Task: estimate the DFT-PBEsol result for trigonal AlIn2NAs2 (P3m1, #156).
Answer: unit cell volume 129.8 Å³ and number of atoms in the cell 6

Q: What does DFT-PBEsol give for trigonal Al5Ga5C6P2 (P3m1, #156)?
A: The unit cell volume is 243.5 Å³ and the number of formula units Z is 1.

Q: What does r2SCAN+rVV10 give for monoclinic Sn2Au2O3 (Pm, #6)?
A: The cell volume V (Z = 10) is 1015 Å³.

Q: What does vdW-DF-cx give for La2ScAlO6 (R-3)?
A: The conventional cell volume (hexagonal axes) is 360.0 Å³, the number of atoms in the cell is 30 and the volume per atom is 12.00 Å³.